ZnRh4Ti3 (P4/mmm) was studied in DFT-r2SCAN, where its unit-cell volume equals 114.6 Å³ and its number of formula units Z equals 1.
C5H5ClN2 (P2_1/c) was studied in r2SCAN+rVV10, where its volume of the conventional unit cell (Z = 4) equals 548.6 Å³ and its volume per atom equals 10.55 Å³.
Zr2HfN3 (I4/mmm) was studied in DFT-PBEsol, where its unit-cell volume (12 atoms) equals 139.8 Å³.
Within rev-vdW-DF2, PN9 (R-3) is found to have a unit cell volume (hexagonal axes) of 911.5 Å³, a number of atoms in the cell of 60 and a volume per atom of 15.19 Å³.